Calculated properties

zinc blende cadmium telluride (F$\bar{4}$3m) was studied in r²SCAN+rVV10, where its net spin moment equals 0.00 μB per atom.
Within r2SCAN meta-GGA, Cs2TiS3 (Cmcm) is found to have a net spin moment of 0.00 μB per atom.